| compound | space group | system | functional | remark | formation energy at the VBM for charge state -2 [eV] |
|---|---|---|---|---|---|
| Y2(CO3)3 | I2_13, cubic | Co(Y) defect, in the growth that favours it most | r2SCAN with HSE06 band edges | further charges may be stable | 10.74 |